{"compound": "LuTe₃", "space_group": "P2₁/m, monoclinic", "method": "r²SCAN+D4", "unit-cell volume [Å³]": 805.2, "number of formula units Z": 6}